First-principles data

| crystal | space group | system | observed | functional | remark | result |
|---|---|---|---|---|---|---|
| Pt3Sr2Ba2 | C2/m | - | - | DFT-r2SCAN | - | energy above the ground-state hull 84 meV atom⁻¹; cohesive energy Ec 4.27 eV/atom; DOS at EF 0.38 per eV per atom; bare Sommerfeld coefficient 6.23 mJ/(mol K²); theoretical density 7.76 g/cm³; E_form (SOC) -0.682 eV/atom |
| scheelite HfGeO4 | - | - | - | r2SCAN, quasi-harmonic to first order, at constant pressure, with the electrons' part, if any | - | constant-pressure heat capacity Cp at room temperature computed with the r2SCAN functional 108.0 J/(mol K) |
| ZnIn2GeN4 | I-42m | - | - | DFT-r2SCAN | - | S_vib at 50 K 11.2 J/(mol K); S_vib at 100 K 43.2 J/(mol K); S_vib at 200 K 106.4 J/(mol K); S_vib at 298 K 159.2 J/(mol K); S_vib at 600 K 277.6 J/(mol K); S_vib at 1000 K 374.4 J/(mol K) |
| Mo2VTi2 | R-3m | - | - | DFT-r2SCAN | - | energy above the ground-state hull 41 meV atom⁻¹; cohesive energy Ec 5.13 eV/atom; DOS at EF 1.10 per eV per atom; bare Sommerfeld coefficient 12.95 mJ/(mol K²); theoretical density 7.30 g/cm³ |
| TiTeSe | P2/m | - | TiTeSe (CdI2 type, P-3m1): density 5.79 g/cm³ (X-ray diffraction) | r2SCAN+rVV10 | - | energy above the ground-state hull 15 meV atom⁻¹; cohesive energy Ec 4.44 eV/atom; DOS at EF 0.30 per eV per atom; bare Sommerfeld coefficient 2.10 mJ/(mol K²); theoretical density 5.67 g/cm³; E_form (SOC) -1.060 eV/atom |
| palmierite-type Sr3P2O8 | - | - | - | DFT-r2SCAN | - | isochoric molar heat capacity at 50 K 49 J/(mol K); isochoric molar heat capacity at 100 K 116 J/(mol K); isochoric molar heat capacity at 200 K 187 J/(mol K); isochoric molar heat capacity at 298 K 229 J/(mol K); isochoric molar heat capacity at 600 K 287 J/(mol K); isochoric molar heat capacity at 1000 K 309 J/(mol K) |
| SnAlPt5 | P4/mmm | - | - | DFT-r2SCAN | - | energy above the ground-state hull 44 meV atom⁻¹; cohesive energy Ec 5.61 eV/atom; DOS at EF 0.43 per eV per atom; bare Sommerfeld coefficient 7.14 mJ/(mol K²); theoretical density 15.92 g/cm³; E_form (SOC) -0.540 eV/atom |
| Ag2La2Ca | P4/mbm | - | - | DFT-r2SCAN | - | energy above the ground-state hull 27 meV atom⁻¹; cohesive energy Ec 3.35 eV/atom; DOS at EF 1.32 per eV per atom; bare Sommerfeld coefficient 15.60 mJ/(mol K²); theoretical density 5.85 g/cm³ |
| Ti2FeRh | Fm-3m | - | - | DFT-r2SCAN | - | energy above the ground-state hull 34 meV atom⁻¹; cohesive energy Ec 5.39 eV/atom; DOS at EF 0.59 per eV per atom; bare Sommerfeld coefficient 5.52 mJ/(mol K²); theoretical density 7.47 g/cm³ |
| Zn9Au2La3 | Immm | - | - | DFT-r2SCAN | - | energy above the ground-state hull 48 meV atom⁻¹; cohesive energy Ec 2.72 eV/atom; DOS at EF 0.56 per eV per atom; bare Sommerfeld coefficient 18.6 mJ/(mol K²); theoretical density 8.52 g/cm³; E_form (SOC) -0.452 eV/atom |
| SrTiH4 | R-3m | at 2 GPa | - | PBEsol+DMFT | - | electronic specific-heat coefficient γ 7.764 mJ/(mol K²) |
| Fe2Ir3Zn | P4/mmm | - | - | PBEsol+DMFT | - | electronic specific-heat coefficient γ 41.712 mJ/(mol K²) |
| RhRuCoTa | Pmmm | - | - | DFT-r2SCAN | - | energy above the ground-state hull 61 meV atom⁻¹; cohesive energy Ec 6.43 eV/atom; DOS at EF 0.71 per eV per atom; bare Sommerfeld coefficient 6.64 mJ/(mol K²); theoretical density 13.31 g/cm³; E_form (SOC) -0.328 eV/atom |
| Th6BSe3S2 | C2/m | - | - | DFT-r2SCAN | - | energy above the ground-state hull 4 meV atom⁻¹; cohesive energy Ec 6.26 eV/atom; DOS at EF 0.68 per eV per atom; bare Sommerfeld coefficient 19.1 mJ/(mol K²); theoretical density 9.50 g/cm³; E_form (SOC) -1.643 eV/atom |
| HfTiNb3 | Cmcm | - | - | DFT-r2SCAN | - | energy above the ground-state hull 108 meV atom⁻¹; cohesive energy Ec 5.97 eV/atom; DOS at EF 1.51 per eV per atom; bare Sommerfeld coefficient 17.80 mJ/(mol K²); theoretical density 9.00 g/cm³; E_form (SOC) 0.100 eV/atom |
| Ti4WC4N | R-3m | - | - | PBEsol+DMFT | - | electronic specific-heat coefficient γ 9.94 mJ/(mol K²) |
| HfCr2CP | Cmcm | - | - | DFT-r2SCAN | - | energy above the ground-state hull 133 meV atom⁻¹; cohesive energy Ec 5.41 eV/atom; DOS at EF 0.42 per eV per atom; bare Sommerfeld coefficient 4.95 mJ/(mol K²); theoretical density 8.69 g/cm³; E_form (SOC) -0.543 eV/atom |
| bulk Ni5Al3 | - | - | - | DFT-r2SCAN | - | excess volume relative to the pure elements -9.59 %; enthalpy of formation from the elements -431.60 kJ/mol; formation energy relative to competing phases -6.80 kJ/mol |
| A15 PtCr3 | Pm-3n | - | - | DFT-r2SCAN | - | average linear thermal expansion coefficient at room temperature 8.327 ppm/°C; Grüneisen coefficient at a temperature of 300 K 2.196; molar heat capacity at constant pressure and 300 K 97.96 J/(mol K); S at 298.15 K 124.84 J/(mol K) |
| Sn2MnCuSe5 | Cmc21 | - | - | DFT-r2SCAN | - | energy above the ground-state hull 125 meV atom⁻¹; cohesive energy Ec 3.32 eV/atom; DOS at EF 0.43 per eV per atom; bare Sommerfeld coefficient 9.18 mJ/(mol K²); theoretical density 5.91 g/cm³; E_form (SOC) -0.392 eV/atom |
| Pt9TaHf2 | P4/mmm | - | - | DFT-r2SCAN | - | energy above the ground-state hull 76 meV atom⁻¹; cohesive energy Ec 6.93 eV/atom; DOS at EF 0.54 per eV per atom; bare Sommerfeld coefficient 15.4 mJ/(mol K²); theoretical density 19.91 g/cm³; E_form (SOC) -0.927 eV/atom |
| Ti2WGe2 | P4/mbm | - | - | DFT-r2SCAN | - | energy above the ground-state hull 30 meV atom⁻¹; cohesive energy Ec 5.53 eV/atom; DOS at EF 0.31 per eV per atom; bare Sommerfeld coefficient 3.65 mJ/(mol K²); theoretical density 9.12 g/cm³; E_form (SOC) -0.506 eV/atom |
| a-As46Si21Se33 | - | - | - | r2SCAN+rVV10 | a learned potential made the glass | phonon contribution to the entropy at room temperature 4.23 k_B per atom; zero-point energy (ZPE) 35.5 meV atom⁻¹ |
| Al3NbTi3 | P63/m | - | - | DFT-r2SCAN | - | energy above the ground-state hull 71 meV atom⁻¹; cohesive energy Ec 4.81 eV/atom; DOS at EF 0.43 per eV per atom; bare Sommerfeld coefficient 7.07 mJ/(mol K²); theoretical density 4.61 g/cm³ |